{"compound": "W4Mo3", "space_group": "I4/mmm, #139", "method": "DFT (r2SCAN)", "lattice constant a [Å]": 3.165, "lattice constant c [Å]": 22.15, "density [g/cm³]": 15.32, "mean distance to the nearest neighbour [Å]": 2.739}
{"compound": "YRe4Si2", "space_group": "P4_2/mnm, #136", "method": "DFT (r2SCAN)", "absorption of a small sphere in water (400 to 700 nm) [μm²/μm³]": 7.9, "absorption of a small sphere in water (700 to 1350 nm) [μm²/μm³]": 4.7}
{"compound": "PtAgCuAl", "space_group": "Pmmm, #47", "system": "applied [010]–[100] shear of +0.75%", "method": "rev-vdW-DF2", "density of states within about 0.2 eV of the Fermi level [states/eV per atom]": 0.376, "mean Fermi velocity [10⁵ m/s]": 7.057, "energy relative to the unstrained cell [meV/atom]": 0.234, "shear stress [GPa]": 0.681}
{"compound": "C11H8FeN4O7", "space_group": "P-1, #2", "method": "r²SCAN+rVV10", "electrons per atom (filled shells, N 2p)": 3.6, "band centre from the valence band top (filled shells, N 2p) [eV]": -5.54, "electrons per atom (filled shells, H 1s)": 0.4, "band centre from the valence band top (filled shells, H 1s) [eV]": -9.35}
{"compound": "K2LiGaAs2", "space_group": "Cmce, #64", "method": "DFT (r2SCAN)", "field gradient Vzz (Li) [×10²¹ V/m²]": 0.049, "field gradient's asymmetry (Li)": 0.11, "quadrupole coupling size (Li) [MHz]": 0.047, "highest NQR line (Li) [MHz]": 0.024, "field gradient Vzz (Ga) [×10²¹ V/m²]": 0.62, "field gradient's asymmetry (Ga)": 0.97}
{"compound": "cobalt titanate", "space_group": "R-3, #148", "method": "r²SCAN+U", "bulk over shear modulus": 2.52, "longitudinal sound speed [km/s]": 7.72, "transverse sound speed [km/s]": 3.93, "mean sound speed [km/s]": 4.41, "Debye temperature [K]": 602, "minimum lattice thermal conductivity [W/(m K)]": 1.8, "observed": "longitudinal speed of sound = 7.37 km/s (ilmenite structure, polycrystal)"}
{"compound": "RaCd2As2", "space_group": "P-3m1", "method": "DFT-PBEsol", "elastic constant C44 [GPa]": 22.10, "Poisson's ratio (Hill average)": 0.275, "longitudinal speed of sound in a polycrystal [km/s]": 3.449, "transverse speed of sound in a polycrystal [km/s]": 1.921, "elastic Debye temperature [K]": 210.2}
{"compound": "Sn6Si3Ge", "space_group": "R3m", "system": "at 3 GPa", "method": "PET-OMAD-S (machine-learned potential)", "volume [Å³/atom]": 27.2}
{"compound": "Li2HgSiS2Se2", "space_group": "Fmm2, #42", "method": "PET-MAD-S 1.6+D3(BJ) (machine-learned potential)", "lowest optical phonon at the zone centre (negative if imaginary) [cm⁻¹]": 42.45}
{"compound": "Ag2Ta2O3F6", "space_group": "P2_12_12_1, #19", "method": "DFT (r2SCAN)", "mean Bader charge (Ag) [e]": 0.84, "mean Bader charge (Ta) [e]": 3.16, "mean Bader charge (O) [e]": -1.21, "mean Bader charge (F) [e]": -0.73}
{"compound": "MgCd2ZnTe4", "space_group": "I-4", "method": "r²SCAN shifted to the HSE06 gap with spin–orbit coupling", "refractive index at 589 nm (across c)": 2.95, "refractive index at 589 nm (along c)": 2.93}
{"compound": "Sr2IrInC", "space_group": "P4/mmm, #123", "method": "DFT (r2SCAN)", "interband ε2 (0.5 eV)": 22, "interband ε2 (0.75 eV)": 23, "interband ε2 (1 eV)": 24, "interband ε2 (1.25 eV)": 26, "interband ε2 (1.5 eV)": 23, "interband ε2 (2 eV)": 12}
{"compound": "PbDyBi3Si3O13", "space_group": "P63", "method": "DFT (r2SCAN)", "remark": "4f moments left out", "magnetic moment [μB/atom]": 0.00}
{"compound": "alpha-alumina", "space_group": "R-3c, #167", "system": "Ti–Ge defect pair (TiAl–GeAl)", "method": "DFT (r2SCAN)", "transition level above valence band (+2/+1) [eV]": 3.15, "transition level above valence band (+1/-1) [eV]": 4.73, "transition level above valence band (-1/-2) [eV]": 5.98}
{"compound": "Al7BN8", "space_group": "Cm, #8", "system": "conduction electrons", "method": "r²SCAN with spin–orbit coupling", "Seebeck coefficient at 300 K (doping 1e+18 per cm³) [μV/K]": -396, "Seebeck coefficient at 300 K (doping 1e+19 per cm³) [μV/K]": -206, "Seebeck coefficient at 300 K (doping 1e+20 per cm³) [μV/K]": -68}
{"compound": "Ba2MgAg3Al4", "space_group": "P-4m2, #115", "method": "DFT (r2SCAN)", "absorption of a small sphere in water (400 to 700 nm) [μm²/μm³]": 27, "absorption of a small sphere in water (700 to 1350 nm) [μm²/μm³]": 5.2}
{"compound": "Sr2Cu2GaAlO7", "space_group": "Ima2", "method": "DFT (r2SCAN)", "volume [Å³/atom]": 12.3}
{"compound": "AgTaWO6", "space_group": "R3, #146", "method": "DFT (r2SCAN)", "energy above hull [meV/atom]": 26, "cohesive energy [eV/atom]": 6.23, "density [g/cm³]": 8.14, "formation energy with spin-orbit coupling [eV/atom]": -2.239}
{"compound": "Nb2MoO8", "space_group": "P1, #1", "system": "Tm substituting for Nb (TmNb), at (0.37, 0.13, 0.26), Wyckoff 1a", "method": "r²SCAN with HSE06 band edges", "remark": "4f levels left out", "transition level below conduction band (+2/+1) [eV]": 2.57}
{"compound": "V3Cr2Ni", "space_group": "P4/mmm, #123", "method": "DFT (r2SCAN)", "nearest neighbours (V–Cr) [Å]": 2.52, "nearest neighbours (V–Ni) [Å]": 2.53}
{"compound": "SmNiAs", "space_group": "P-6m2, #187", "method": "DFT (r2SCAN)", "bulk modulus [GPa]": 114}
{"compound": "LaGa3(BO3)4", "space_group": "R32, #155", "system": "conduction electrons", "method": "r²SCAN with spin–orbit coupling", "Seebeck coefficient at 600 K (doping 1e+18 per cm³) [μV/K]": -709, "Seebeck coefficient at 600 K (doping 1e+19 per cm³) [μV/K]": -511, "Seebeck coefficient at 600 K (doping 1e+20 per cm³) [μV/K]": -314, "Seebeck coefficient at 600 K (doping 1e+21 per cm³) [μV/K]": -125}
{"compound": "Ba2Ni2Ge", "space_group": "R-3m, #166", "method": "r²SCAN+rVV10", "resistivity times mean free path along worst axis [×10⁻¹⁶ Ω m²]": 70.8, "spin polarisation of current [%]": 16}
{"compound": "GeO2", "space_group": "C2", "system": "electrons", "method": "HSE06 with spin–orbit coupling", "Seebeck coefficient at 300 K (doping 1e+18 per cm³) [μV/K]": -398, "Seebeck coefficient at 300 K (doping 1e+19 per cm³) [μV/K]": -208, "Seebeck coefficient at 300 K (doping 1e+20 per cm³) [μV/K]": -66}